First-principles data

[r2SCAN+SOC] CaCoGa2 (space group Cmcm): magnetocrystalline anisotropy energy per unit volume = 0.28 MJ/m³